According to HSE06, Ba4 O15 Sn5 Sr1 (space group P4/mmm, #123) has a computed electronic band gap of 2.7 eV.
At the r2SCAN level, Ba4Ag2O (space group P21/m) shows a computed electronic band gap of 0.0 eV.
According to r2SCAN, La1 Ru1 Sn3 (space group I4mm, #107) has a principal component of the electric field gradient at the lanthanum site of 0.43 ×10²¹ V/m², an asymmetry parameter of the electric field gradient at La of 0.00, an absolute value of the nuclear quadrupole coupling constant of lanthanum of 2.15 MHz, a highest nuclear quadrupole resonance frequency of lanthanum of 0.460 MHz, a principal component of the electric field gradient at the ruthenium site of -1.14 ×10²¹ V/m² and an asymmetry parameter of the electric field gradient at Ru of 0.00.
At the r2SCAN+rVV10 level, HfS2 (0001) on BaPdS2 (110) shows an ideal work of separation of 0.39 J/m^2, a shortest nearest-neighbour distance across the interface of 3.36 Å and an interface dipole potential step ΔV of 1.57 eV.
According to r2SCAN+SOC, Ag3 F1 O4 S1 (space group P-43m, #215) (remark: The undoped crystal's own electrons and holes change the coefficient by 10 μV/K or more up to 10¹⁸ per cm³ at 900 K, and the second set's often at heavier doping and lower temperature too. Those values hang on the gap, and on giving electrons and holes the same relaxation time. r2SCAN usually makes a gap too narrow. HSE06 gives these bands a gap of 2.55 eV) has an electrical conductivity per relaxation time σ/τ of the undoped material at 900 K of 0.0076 ×10¹⁸ per Ω m s.
According to HSE06 with r2SCAN's spin-orbit shift, ScOBr on WSeS has a computed E_g(WSeS) of 1.90 eV and a computed E_g(ScOBr) of 4.83 eV.
At the r2SCAN level, Hf1 Mn8 Mo3 (space group P3m1, #156) shows an elastic shear modulus of 99.8 GPa, an elastic modulus of 234 GPa, a Poisson's ratio of 0.17, a ρ of 8.83 g/cm³, a bulk modulus B of 119 GPa and a universal elastic anisotropy index of 0.06.
At the r2SCAN level, Pd9 Sb1 Zr2 (space group P4/mmm, #123) shows a single-crystal elastic constant C11 of 257 GPa, a single-crystal elastic constant C12 of 137 GPa, a single-crystal elastic constant C13 of 135 GPa, a single-crystal elastic constant C33 of 246 GPa, a single-crystal elastic constant C44 of 79.5 GPa and a single-crystal elastic constant C66 of 91.1 GPa.